Au$_{3}$Rb$_{2}$Tl (space group Pmma) / r2SCAN / N(E$_{F}$): 0.092 per eV per atom
6H-perovskite Ba$_{3}$InO$_{9}$Ru$_{2}$ / r2SCAN / energy above the convex hull: 0.0 meV atom⁻¹ / cohesion energy: 5.27 eV per atom / density: 6.85 g cm⁻³
FeCo10Ni (space group Pmm2), at 15 GPa / r2SCAN / electronic density of states near the Fermi level (within about 0.4 eV): 0.743 states/eV per atom / spin polarization near E$_{F}$: -65.60 % / maximum local spin moment: 2.629 μB
FNSr$_{2}$ (space group Fd$\bar{3}$m), F vacancy defect / r2SCAN with HSE06 band edges / luminescence band width at 300 K for capture of an electron by the defect with charge +1: 0.42 eV
Ca2Mg3Cd (space group P63/mmc) / r2SCAN / maximum ρλ over the transport axes: 19.8 ×10⁻¹⁶ Ω m²
Ru3Pt (space group Pm-3m) / PBEsol / cell volume per atom: 14 A^3/atom
Au$_{2}$SbSe (space group R$\bar{3}$m) / r2SCAN / PDOS(E$_{F}$) of gold 5d orbitals per eV per atom of Au: 0.15 / PDOS(E$_{F}$) of antimony 5s orbitals per eV per atom of Sb: 0.064 / PDOS(E$_{F}$) of antimony 5p orbitals per eV per atom of Sb: 0.47 / PDOS(E$_{F}$) of selenium 4p orbitals per eV per atom of Se: 0.45
AsCoO$_{4}$ (space group C2/m) / G0W0+BSE / excitation energy of the lowest-lying bright excitonic state: 2.592 eV
Pd2Ni4ZnCd5 (space group I4/mmm), at 4.5 GPa / PET-OMAD-S (machine-learned potential) / cell volume per atom: 14 A^3/atom
Cu$_{3}$Mg$_{4}$ (space group P6/mmm) / r2SCAN / N(E$_{F}$): 0.34 per eV per atom
α-AgF$_{2}$ / r2SCAN / specific heat c$_{v}$ at 298 K: 0.458 J/g·K
B$_{9}$Bi$_{2}$S$_{8}$Se (space group P$\bar{3}$m1) / r2SCAN+rVV10 / shear modulus of elasticity: 27 GPa / Young's modulus E: 66 GPa